First-principles data

Ga₂ZnTeS₃ [P1] was studied in r2SCAN, where its average Bader charge of Zn equals 0.87 e, its average Bader charge of Ga equals 1.16 e, its average Bader charge of Te equals -0.44 e and its average Bader charge of S equals -0.92 e.
SnMgSc [Pnma] was studied in r2SCAN, where its average Bader charge of Sc equals 1.40 e, its average Bader charge of Mg equals 1.46 e and its average Bader charge of Sn equals -2.86 e.
Within r2SCAN+U, Zn2MnTa2O8 [C2/c] is found to have an average Bader charge of Zn of 1.36 e, an average Bader charge of Mn of 1.62 e, an average Bader charge of Ta of 2.98 e and an average Bader charge of O of -1.29 e.
AlFeNb [P6̄2m] was studied in r2SCAN, where its average Bader charge of Nb equals 0.69 e, its average Bader charge of Fe equals -1.78 e and its average Bader charge of Al equals 1.09 e.